Calculated properties

LiBeP [#129], point defect V_Be
functional: hybrid DFT (HSE06)
E(−2/0) - E_VBM: 0.22 eV
E_CBM - E(−2/0): 1.55 eV

BeSiAsP [#9], point defect V_Si
functional: hybrid DFT (HSE06)
remark: further charges may be stable
E(+1/+2) - E_VBM: 0.26 eV
E_CBM - E(+1/+2): 1.45 eV
E(0/+1) - E_VBM: 0.67 eV
E_CBM - E(0/+1): 1.04 eV
E(−2/0) - E_VBM: 1.70 eV
E_CBM - E(−2/0): 0.01 eV

baddeleyite-type hafnium oxide, Lu_Hf–N_O center
functional: PBE0
remark: the host may rearrange around Lu_Hf–N_O(+3); the host may rearrange around Lu_Hf–N_O(+2)
E(+2/+3) - E_VBM: 1.82 eV

gamma-Ge3N4 [Fd-3m], C on N's site
functional: r2SCAN with HSE06 band edges
E(−1/0) - E_VBM: 1.31 eV
E_CBM - E(−1/0): 2.13 eV

RbCu2VS4 [Ama2], F on S's site, site 4b at 0.25 0.3 0.51
functional: hybrid DFT (HSE06)
remark: further charges may be stable
E(0/+1) - E_VBM: 0.51 eV
E_CBM - E(0/+1): 1.64 eV

ordered Hf0.75Zr0.25O2 [#2], point defect Hf_i
functional: r2SCAN with HSE06 band edges
E(0/+1) - E_VBM: 4.37 eV
E_CBM - E(0/+1): 1.14 eV
E(−1/0) - E_VBM: 5.01 eV
E_CBM - E(−1/0): 0.50 eV
E(−2/−1) - E_VBM: 5.10 eV
E_CBM - E(−2/−1): 0.41 eV

Sr6Y2Ga4O15 [#5], point defect Li_Sr, 2a site at (0, 0, 0)
functional: r2SCAN with HSE06 band edges
remark: further charges may be stable
E(−1/0) - E_VBM: 1.33 eV
E_CBM - E(−1/0): 3.90 eV

TaTe4I [#2], point defect V_Ta
functional: r2SCAN+rVV10 with HSE06 band edges
remark: further charges may be stable
E(+1/+3) - E_VBM: 0.15 eV
E_CBM - E(+1/+3): 0.53 eV

CaY2ZrO6 [#146], point defect H_i
functional: r2SCAN with HSE06 band edges
E(−1/+1) - E_VBM: 3.93 eV
E_CBM - E(−1/+1): 2.30 eV

Ca3Ga2P4 [#15], point defect Ga_Ca, crystallographic site 4e, x/a = 0, y/b = 0.1, z/c = 0.25
functional: DD-RSH-CAM
remark: further charges may be stable
E(0/+1) - E_VBM: 0.69 eV
E_CBM - E(0/+1): 1.15 eV
E(−1/0) - E_VBM: 0.78 eV
E_CBM - E(−1/0): 1.06 eV

wurtzite ZnO [P63mc], Na on Zn's site next to Na on Zn's site
functional: DFT (r2SCAN)
E(−2/−1) - E_VBM: 0.47 eV

PbAs2O6 [#162], point defect Si_As
functional: r2SCAN with HSE06 band edges
remark: further charges may be stable
E(−1/0) - E_VBM: 0.20 eV
E_CBM - E(−1/0): 3.66 eV

K3(SeO4)F [#140], point defect O_i
functional: r2SCAN with HSE06 band edges
E(0/+1) - E_VBM: 1.59 eV
E_CBM - E(0/+1): 4.62 eV
E(−1/0) - E_VBM: 3.75 eV
E_CBM - E(−1/0): 2.46 eV
E(−2/−1) - E_VBM: 5.04 eV
E_CBM - E(−2/−1): 1.18 eV

lithium hexafluoroarsenate (LiAsF6) [#148], point defect Si_As
functional: DD-RSH-CAM
remark: further charges may be stable
E(−1/0) - E_VBM: 5.46 eV
E_CBM - E(−1/0): 8.09 eV

rhombohedral lanthanum aluminate, point defect La_i
functional: hybrid DFT (HSE06)
E(+2/+3) - E_VBM: 4.01 eV
E_CBM - E(+2/+3): 1.43 eV
E(0/+2) - E_VBM: 4.88 eV
E_CBM - E(0/+2): 0.55 eV

glassy ScO (atomic ratio Sc:O = 40:60), point defect O_i, mean across sites
functional: DFT (r2SCAN)
remark: the same calculation in HSE06 failed its lab check; a learned potential made the glass
E(0/+1) - E_VBM: 0.16 eV
E(−1/0) - E_VBM: 1.35 eV
E(−2/−1) - E_VBM: 0.72 eV
E(−2/0) - E_VBM: 1.03 eV

boron nitride (BN) [#216], Be_B–V_N center
functional: PBE0
remark: Be_B–v_N(-2) has rearranged away from the named sites
E(−2/−1) - E_VBM: 5.85 eV

ordered MgSnAs1.5P0.5 [#5], point defect Al_Mg
functional: r2SCAN+rVV10 with HSE06 band edges
E(0/+1) - E_VBM: 1.47 eV
E_CBM - E(0/+1): 0.01 eV

tetragonal SrHfO3 [I4/mcm], Ni on Hf's site
functional: r2SCAN with HSE06 band edges
remark: further charges may be stable; The perfect crystal gains by a distortion that a defect or a carrier set off in another calculation, so it is probably unstable at 0 K, and these numbers are for the undistorted form
E(−3/−2) - E_VBM: 5.72 eV

Ta2O3(TeO3)2 [P21/c], interstitial Te
functional: r2SCAN with HSE06 band edges
remark: further charges may be stable
E(+4/+6) - E_VBM: 1.18 eV
E_CBM - E(+4/+6): 3.50 eV
E(+2/+4) - E_VBM: 2.49 eV
E_CBM - E(+2/+4): 2.19 eV
E(0/+2) - E_VBM: 2.82 eV
E_CBM - E(0/+2): 1.85 eV

langasite-type Ca3Al3NbSi2O14, point defect Ti_Al
functional: hybrid DFT (HSE06)
E(0/+1) - E_VBM: 4.36 eV
E_CBM - E(0/+1): 1.23 eV
E(−1/0) - E_VBM: 4.70 eV
E_CBM - E(−1/0): 0.89 eV

ordered BeSe0.5S0.5 [#122], point defect P_S
functional: r2SCAN with HSE06 band edges
E(−1/0) - E_VBM: 1.20 eV
E_CBM - E(−1/0): 2.50 eV

olivine-type Ca2SiSe4, point defect Si_i
functional: hybrid DFT (HSE06)
E(−2/−1) - E_VBM: 3.45 eV
E_CBM - E(−2/−1): 0.00 eV

Sr2ZnO3 [#62], point defect Cl_O, crystallographic site 4c, frac. coords. [0.02, 0.25, 0.4]
functional: hybrid DFT (HSE06)
E(0/+1) - E_VBM: 4.27 eV
E_CBM - E(0/+1): 0.03 eV